{"compound": "Ba6As3O", "space_group": "Cmc2_1, no. 36", "method": "r²SCAN+rVV10", "single-crystal elastic constant C11 [GPa]": 45.7, "single-crystal elastic constant C12 [GPa]": 16.8, "single-crystal elastic constant C13 [GPa]": 18.4, "single-crystal elastic constant C22 [GPa]": 46.2, "single-crystal elastic constant C23 [GPa]": 18.0, "single-crystal elastic constant C33 [GPa]": 55.4}
{"compound": "BaMg2Sb2", "space_group": "P-3m1, no. 164", "system": "antisite Mg on the Ba sublattice, growth conditions giving the lowest defect formation energy", "method": "r²SCAN+rVV10 with HSE06 band edges", "charge-state +2 formation energy (EF at the VB maximum) [eV]": 1.30, "charge-state 0 formation energy (EF at the VB maximum) [eV]": 0.64}
{"compound": "C16H20Cl2FeMnN6O2 (010) surface", "space_group": "P-1, no. 2", "system": "top layer H, then N, from the bulk band edges", "method": "HSE06", "VBM depth below vacuum [eV]": 5.99}
{"compound": "Sc2Co2Ge", "space_group": "C2/c", "method": "r2SCAN", "N(EF) [per eV per atom]": 0.39}
{"compound": "Rb2NaMnO4", "space_group": "P2_1/m, no. 11", "method": "HSE06", "calculated minimum vertical gap between the valence and conduction bands [eV]": 3.67}
{"compound": "CaFe2F10", "space_group": "Pc, no. 7", "method": "r²SCAN+U", "3d orbital population per Fe atom (occupied states)": 5.4, "Fe 3d-band center vs. VBM (occupied states) [eV]": -5.48, "2p orbital population per F atom (occupied states)": 5.6, "F 2p-band center vs. VBM (occupied states) [eV]": -2.37}
{"compound": "InAsSe3", "space_group": "C2/m, no. 12", "method": "r²SCAN with spin–orbit coupling", "remark": "The undoped crystal's own electrons and holes change the coefficient by 10 μV/K or more up to 10¹⁹ per cm³ at 600 K and up to 10²⁰ at 900 K, and the second set's often at heavier doping and lower temperature too. Those values, of which some even have their sign reversed, hang on the gap, and on giving electrons and holes the same relaxation time. r2SCAN usually makes a gap too narrow. HSE06 gives these bands a gap of 0.87 eV", "Seebeck coefficient α (undoped, direction of maximum σ, T = 300 K) [μV/K]": -171, "Seebeck coefficient α (undoped, direction of maximum σ, T = 600 K) [μV/K]": -97, "Seebeck coefficient α (undoped, direction of maximum σ, T = 900 K) [μV/K]": -90, "thermoelectric power of the undoped crystal along its second-best conducting axis at 300 K [μV/K]": -801, "thermoelectric power of the undoped crystal along its second-best conducting axis at 600 K [μV/K]": -454, "thermoelectric power of the undoped crystal along its second-best conducting axis at 900 K [μV/K]": -324}
{"compound": "CsCuZnS2", "space_group": "Cmme, no. 67", "method": "r²SCAN+rVV10", "density of states effective mass for electrons [m_0]": 0.43, "conduction band effective density of states Nc at 300 K [per cm³]": 7.1e+18, "splitting between the lowest and second-lowest conduction bands [eV]": 0.17, "mh* [m_0]": 1.7, "hole density-of-states effective mass [m_0]": 3.7, "valence band effective density of states Nv at 300 K [per cm³]": 1.8e+20}
{"compound": "ScHf4N4", "space_group": "I4/m, no. 87", "method": "r2SCAN", "bare conduction-electron plasma energy Ep [eV]": 4.25, "minimum unscreened plasma energy over polarizations [eV]": 3.94, "lowest plasmon energy ħω_pl [eV]": 18.89, "Q_LSP (−ε′/ε″) at 633 nm": 0.35, "solar absorptance of an opaque sample [%]": 37, "visible transmittance T_vis at a film thickness of 10 nm [%]": 25}
{"compound": "magnesite (MgCO3)", "space_group": "R-3c", "system": "Cl on O's site", "method": "r²SCAN with HSE06 band edges", "transition level ε(+1/0) measured from the VBM [eV]": 4.53, "transition level ε(+1/0) measured down from the CBM [eV]": 2.63, "transition level ε(0/-1) measured from the VBM [eV]": 5.58, "transition level ε(0/-1) measured down from the CBM [eV]": 1.58}
{"compound": "As2Se2S", "space_group": "C2/m", "method": "r²SCAN+rVV10", "mean atoms-in-molecules (AIM) basin volume for As [Å^3]": 18.4, "mean atoms-in-molecules (AIM) basin volume for Se [Å^3]": 27.8, "mean atoms-in-molecules (AIM) basin volume for S [Å^3]": 26.2}
{"compound": "Sr3Mg2Cu4", "space_group": "C2/m, no. 12", "method": "r2SCAN", "bare conduction-electron plasma energy Ep [eV]": 4.10, "minimum unscreened plasma energy over polarizations [eV]": 2.74, "lowest plasmon energy ħω_pl [eV]": 8.14, "Q_LSP (−ε′/ε″) at 633 nm": 1.3, "solar absorptance of an opaque sample [%]": 28, "visible transmittance T_vis at a film thickness of 10 nm [%]": 46}
{"compound": "Ba3Ca2Si2N6", "space_group": "C2/c", "system": "Cr on Ca's site, in the growth that favours it most", "method": "r²SCAN with HSE06 band edges", "remark": "further charges may be stable", "defect formation enthalpy with the Fermi energy at midgap [eV]": 2.15}
{"compound": "La10Bi3Sb3", "space_group": "P-62m", "method": "r²SCAN+rVV10", "5d orbital population per La atom (occupied states)": 2.2, "occupied La 5d band centre relative to EF [eV]": -1.64, "4f orbital population per La atom (occupied states)": 0.1, "occupied La 4f band centre relative to EF [eV]": -1.57, "6s orbital population per Bi atom (occupied states)": 1.6, "occupied Bi 6s band centre relative to EF [eV]": -10.94}
{"compound": "ZrCo4Ag", "space_group": "F-43m, no. 216", "method": "r2SCAN", "bare conduction-electron plasma energy Ep [eV]": 3.89, "Q_LSP (−ε′/ε″) at 633 nm": 0.24, "solar absorptance of an opaque sample [%]": 38, "visible transmittance T_vis at a film thickness of 10 nm [%]": 22, "mean interband ε″ (800–2500 nm)": 48}
{"compound": "RhCu5", "space_group": "P4/mmm, no. 123", "method": "PBEsol+SOC", "calculated energy band gap [eV]": 0.00}